crystal & space group & system & method & substitutional energy [eV] \\
\hline
TaMoN & P4/nmm & Lu at the Ta position (Lu$_{\mathrm{Ta}}$), 1 of 8 replaced & r²SCAN+SOC & -1.2 \\